DFT results

Crystal; Space group; Method; Remark; Result
Sn4Cd2S3Te3; P2/m; vdW-DF2; -; "unit cell volume 381.5 Å³; number of formula units Z 1"
Cs2PtC2 (cesium platinum carbide); P-3m1; PBE; -; unit cell volume (Z = 1) 150.3 Å³
La-Ir-Pb compound La5IrPb2; Pbam; r2SCAN+rVV10; -; "unit cell volume (16 atoms) 516.0 Å³; volume per atom 32.25 Å³"
ScGaO3 (scandium gallium oxide); R3c; PBEsol; -; "unit cell volume (hexagonal axes, Z = 6) 317.1 Å³; volume per atom 10.57 Å³"
HfSe2 (hafnium selenide); R-3m; r2SCAN+D3(BJ); -; "unit cell volume (hexagonal axes) 231.2 Å³; number of atoms in the cell 9; volume per atom 25.69 Å³"
Ca4Sb2Te; Fd-3m; r2SCAN+rVV10; -; "unit cell volume (Z = 8) 2224 Å³; volume per atom 39.72 Å³"
SrMn2Ge2 (strontium manganese germanide); Fmmm; PBEsol; doubtful: it relaxed to a cell whose proportions differ from the given one's by over 8%; "unit cell volume (Z = 4) 361.2 Å³; volume per atom 18.06 Å³"
Sn2AsBr; Pmn2_1; rev-vdW-DF2; -; "unit cell volume 236.1 Å³; number of atoms in the cell 8; volume per atom 29.51 Å³"
Ba6RhCuAu2; R3; r2SCAN; -; unit cell volume (hexagonal axes, Z = 3) 1252 Å³
GdLuCu2Se4; P2/m; r2SCAN+rVV10; -; "unit cell volume 181.0 Å³; number of formula units Z 1"
In4P2BiSb; P3m1; SOGGA; -; "unit cell volume 241.1 Å³; number of atoms in the cell 8"
Y-Cu-Pb compound YCuPb; P6_3mc; r2SCAN; -; "unit cell volume 134.3 Å³; number of formula units Z 2"
La3CuAl3Si2 (lanthanum copper aluminum silicide); P-62m; LDA; -; unit cell volume (9 atoms) 187.6 Å³
V-Ir-Ga compound V6IrGa; Pm-3; r2SCAN; -; "unit cell volume 107.3 Å³; number of atoms in the cell 8"
LuScPd2; Immm; HSE12s; -; unit cell volume (Z = 2) 154.3 Å³
Sb2Sr2CaCu2O8; I4/mmm; LDA; -; "unit cell volume 398.8 Å³; number of atoms in the cell 30; volume per atom 13.29 Å³"
cuprite Cu2O; -; PBE; -; unit cell volume (Z = 2) 81.40 Å³
NbNi6IrPt3ZnAl8; Imm2; PBEsol; -; "unit cell volume 513.6 Å³; number of atoms in the cell 40; volume per atom 12.84 Å³"
InGaO3; Cm; PBEsol; -; "unit cell volume 239.6 Å³; number of formula units Z 4"
La11TcTe11S6I; Cm; r2SCANh; -; "unit cell volume 1954 Å³; number of formula units Z 2; volume per atom 32.56 Å³"
CsRbV2N4; F-43m; HSE06; -; "unit cell volume 558.8 Å³; number of formula units Z 4"
Sn2TeSeO10; C2; HSE06; -; unit cell volume (Z = 2) 427.6 Å³
GeAs2Te4; R-3m; r2SCAN+D4; -; "unit cell volume (hexagonal axes) 580.4 Å³; number of formula units Z 3"
Sc-Pb compound Sc2Pb; P4/nmm; BEEF-vdW; -; "unit cell volume 149.9 Å³; number of atoms in the cell 6"